Within r2SCAN, cubic calcium difluoride is found to have a shear elastic modulus of 44.1 GPa, a Young modulus of 114 GPa, a Poisson's ratio of 0.29, a crystallographic density D_x of 3.22 g/cc, a bulk modulus (K) of 89.6 GPa and a universal anisotropy factor A_U of 0.37. Experiment gives it a shear modulus of 42.7 GPa, a Young's modulus of 108 GPa (cubic, polycrystal, 293 K), a Poisson's ratio of 0.29 (fluorite, isotropic polycrystal average), a density of 3.18 g/cm³ (cubic, 293 K) and a bulk modulus of 82.71 GPa (single crystal).
tetragonal Ta7Mo5 [#123] was studied in r2SCAN, where its shear elastic modulus equals 63 GPa and its Young modulus equals 174 GPa.
Within r2SCAN, monoclinic Gd3CoNi [#12] is found to have a shear elastic modulus of 21.3 GPa, a Young modulus of 55.9 GPa, a Poisson's ratio of 0.31, a crystallographic density D_x of 8.41 g/cc, a bulk modulus (K) of 49.1 GPa and a universal anisotropy factor A_U of 0.53.
tetragonal YZrPd6 [#123] was studied in r2SCAN, where its shear elastic modulus equals 75 GPa and its Young modulus equals 194 GPa.
Within r2SCAN, trigonal La3Rh9P2 [#164] is found to have a shear elastic modulus of 37.4 GPa, a Young modulus of 104 GPa, a Poisson's ratio of 0.39, a crystallographic density D_x of 9.59 g/cc, a bulk modulus (K) of 162 GPa and a universal anisotropy factor A_U of 1.2.
orthorhombic HfTiFe [#74] was studied in r2SCAN, where its shear elastic modulus equals 55.9 GPa, its Young modulus equals 146 GPa, its Poisson's ratio equals 0.30, its crystallographic density D_x equals 9.53 g/cc, its bulk modulus (K) equals 122 GPa and its universal anisotropy factor A_U equals 0.63.
Within r2SCAN, monoclinic V5O4 [#12] is found to have a shear elastic modulus of 112 GPa and a Young modulus of 275 GPa.
orthorhombic Lu7YO12 [#24] was studied in r2SCAN, where its shear elastic modulus equals 73.5 GPa, its Young modulus equals 191 GPa, its Poisson's ratio equals 0.30, its crystallographic density D_x equals 8.92 g/cc, its bulk modulus (K) equals 161 GPa and its universal anisotropy factor A_U equals 0.09.
Within r2SCAN, cubic HfCo5 [#216] is found to have a shear elastic modulus of 69 GPa and a Young modulus of 184 GPa.
tetragonal V2FeRh [#123] was studied in r2SCAN, where its shear elastic modulus equals 81.1 GPa, its Young modulus equals 209 GPa, its Poisson's ratio equals 0.29, its crystallographic density D_x equals 8.19 g/cc, its bulk modulus (K) equals 164 GPa and its universal anisotropy factor A_U equals 0.51.
tetragonal SrCu2GeS4 [#121] was studied in r2SCAN, where its shear elastic modulus equals 20 GPa and its Young modulus equals 55 GPa.
Within r2SCAN, Y6CrO12 [R-3] is found to have a shear elastic modulus of 63.0 GPa, a Young modulus of 166 GPa, a Poisson's ratio of 0.32, a crystallographic density D_x of 5.17 g/cc, a bulk modulus (K) of 155 GPa and a universal anisotropy factor A_U of 0.45.